Calculated properties

PET-OMAD-S (machine-learned potential) gives Al3NP2 (Imm2) a frequency of the lowest Γ-point optical mode (negative values denote imaginary frequencies) of 140.3 1/cm, an average linear CTE at 300 K of 4.735 ppm/K, a Grüneisen constant γ at 300 K of 0.763, a C_p at 300 K of 117.12 J/(mol K) and an entropy at 298.15 K of 110.22 J/(mol K). r2SCAN predicts that Nb2MnCo3 (P63/mmc, #194) has an energy above the convex hull of 119 meV atom⁻¹, a cohesive energy E_c of 5.12 eV/atom, a density of states at the Fermi level of 1.21 per eV per atom, a bare Sommerfeld coefficient of 17.10 mJ/(mol K²) and a crystallographic density D_x of 8.75 g/cm³. a learned potential, harmonic, on a structure that the potential relaxed and DFT didn't predicts that Co2BeAl4 (Cmmm, #65) has a first phononic band gap edge ratio from a machine-learned interatomic potential (upper/lower, 1 when there is no gap) of 1, a zero-point vibrational energy (ZPVE) from a machine-learning interatomic potential of 52.0 meV atom⁻¹ and a vibrational contribution to the entropy at T = 298 K (ML potential) of 152.6 J/(mol K). r2SCAN+U gives CuCrSbO6 (P42nm) a heat capacity at 50 K and constant volume of 13.5 J/(mol K), a heat capacity at 100 K and constant volume of 54.0 J/(mol K), a heat capacity at 200 K and constant volume of 124.2 J/(mol K), a heat capacity at 298 K and constant volume of 163.8 J/(mol K), a heat capacity at 600 K and constant volume of 205.2 J/(mol K) and a heat capacity at 1000 K and constant volume of 216.9 J/(mol K).